Simulation summary

At the r2SCAN level, V at infinite dilution in monoclinic VPd15B8 in Cm, no. 8 shows an impurity solution enthalpy of 0.56 eV, a dopant solution energy at the solubility limit of 2.33 eV, a solute misfit volume ΔV of 0.7 Å^3 and a dopant–vacancy binding energy of 0.22 eV.